Simulation summary

Compound & Theory & Remark & Refractive index at a wavelength of 1550 nm \\
\hline
non-crystalline As40Se60 (at.%) & r2SCAN with HSE06's shift & a learned potential made the glass & 2.830 \\
non-crystalline Si20Sb43Te37 (at.%) & r2SCAN with HSE06's shift & a learned potential made the glass & 4.529 \\
amorphous Ge44S23Te22Se11 & r2SCAN with HSE06's shift & a learned potential made the glass & 3.625 \\
amorphous Sb56Te44 & r2SCAN with HSE06's shift & a learned potential made the glass & 5.724 \\
non-crystalline P12Te88 (at.%) & r2SCAN with HSE06's shift & a learned potential made the glass & 4.906 \\
non-crystalline Ge40Sb22Te38 (at.%) & r2SCAN with HSE06's shift & a learned potential made the glass & 5.065 \\
amorphous Si44Ge19Te37 & r2SCAN with HSE06's shift & a learned potential made the glass & 3.874 \\
non-crystalline Ge5As36Se59 (at.%) & r2SCAN with HSE06's shift & a learned potential made the glass & 2.739 \\
non-crystalline As31Te11Se58 (at.%) & r2SCAN with HSE06's shift & a learned potential made the glass & 3.005 \\
amorphous Ge24Sn14Te62 & r2SCAN with HSE06's shift & a learned potential made the glass & 4.647 \\
non-crystalline Ga9Te69Se22 (at.%) & r2SCAN with HSE06's shift & a learned potential made the glass & 4.399 \\
non-crystalline As21Sb29Te18Se32 (at.%) & r2SCAN with HSE06's shift & a learned potential made the glass & 3.950 \\
non-crystalline Ge20Te49Se31 (at.%) & r2SCAN with HSE06's shift & a learned potential made the glass & 3.657 \\
amorphous As15Si9Te56S20 & r2SCAN with HSE06's shift & a learned potential made the glass & 3.798 \\
non-crystalline Ge16Sb48Te16Se20 (at.%) & r2SCAN with HSE06's shift & a learned potential made the glass & 5.046 \\